Compound & Symmetry & Case & Functional & Result \\
\hline
La4Se3SCl4 & Pm & ε_biax = +2.4% in the (001) plane & r²SCAN & softest optical mode frequency at q = 0 (negative if unstable) 46.67 cm-1; orientationally averaged electronic relative permittivity εr,∞ 6.048; orientationally averaged refractive index in the long-wavelength limit 2.459 \\
RhGa2 & I4/mcm & - & PBEsol & softest optical mode frequency at q = 0 (negative if unstable) 67.86 cm-1 \\
ScPt2Zn3 & P6/mmm & ε_biax = +0.5% in the (0001) plane & r²SCAN & softest optical mode frequency at q = 0 (negative if unstable) 47.14 cm-1 \\
CaMgZn2In & I-4m2 & in the unit cell of CaMgZn2Al & SG4 & softest optical mode frequency at q = 0 (negative if unstable) 99.01 cm-1 \\